monoclinic Y4PS2 [#12] was studied in DFT-r2SCAN, where its modulus of rigidity (G) equals 44.5 GPa, its elastic modulus (E) equals 112 GPa, its Poisson's ratio (μ) equals 0.26, its mass per unit volume equals 4.42 g/cm3, its bulk modulus (K) equals 76.2 GPa and its A_U equals 0.06.

Zr2NbZn [P4/mmm] was studied in DFT-r2SCAN, where its modulus of rigidity (G) equals 31.6 GPa, its elastic modulus (E) equals 86.5 GPa, its Poisson's ratio (μ) equals 0.37, its mass per unit volume equals 7.30 g/cm3, its bulk modulus (K) equals 109 GPa and its A_U equals 3.6.

monoclinic C4N4S3 [#11] was studied in r2SCAN+rVV10, where its modulus of rigidity (G) equals 9 GPa and its elastic modulus (E) equals 22 GPa.

NaV3(SO4)2(OH)6 [R-3m] was studied in r2SCAN+U, where its modulus of rigidity (G) equals 39.4 GPa, its elastic modulus (E) equals 97.4 GPa, its Poisson's ratio (μ) equals 0.24, its mass per unit volume equals 3.03 g/cm3, its bulk modulus (K) equals 56.3 GPa and its A_U equals 0.70.

Within DFT-r2SCAN, orthorhombic Sm6Co2Ga [#71] is found to have a modulus of rigidity (G) of 22.4 GPa, an elastic modulus (E) of 58.3 GPa, a Poisson's ratio (μ) of 0.30, a mass per unit volume of 7.78 g/cm3, a bulk modulus (K) of 49.2 GPa and an A_U of 0.08.

Within DFT-r2SCAN, Mn3Al5 [I4/mmm] is found to have a modulus of rigidity (G) of 86.1 GPa, an elastic modulus (E) of 200 GPa, a Poisson's ratio (μ) of 0.16, a mass per unit volume of 4.42 g/cm3, a bulk modulus (K) of 98.4 GPa and an A_U of 0.30.

rhombohedral Bi3ScIr4O14 [#166] was studied in DFT-r2SCAN, where its modulus of rigidity (G) equals 95.7 GPa and its elastic modulus (E) equals 249 GPa.

Within DFT-r2SCAN, Ca3AlGe2 [Pnma] is found to have a modulus of rigidity (G) of 29 GPa and an elastic modulus (E) of 71 GPa.

Within DFT-r2SCAN, orthorhombic PtCu3Au2 [#65] is found to have a modulus of rigidity (G) of 50.2 GPa, an elastic modulus (E) of 138 GPa, a Poisson's ratio (μ) of 0.37, a mass per unit volume of 15.3 g/cm3, a bulk modulus (K) of 175 GPa and an A_U of 1.7.

Within DFT-r2SCAN, rhombohedral CdAl4As4Se [#160] is found to have a modulus of rigidity (G) of 37 GPa and an elastic modulus (E) of 94 GPa.

Within DFT-r2SCAN, Lu5Ge3 [P63/mcm] is found to have a modulus of rigidity (G) of 65 GPa and an elastic modulus (E) of 154 GPa.

Within DFT-r2SCAN, Sr3CrN3 [P63/m] is found to have a modulus of rigidity (G) of 33.3 GPa, an elastic modulus (E) of 82.7 GPa, a Poisson's ratio (μ) of 0.24, a mass per unit volume of 4.33 g/cm3, a bulk modulus (K) of 50.2 GPa and an A_U of 0.26.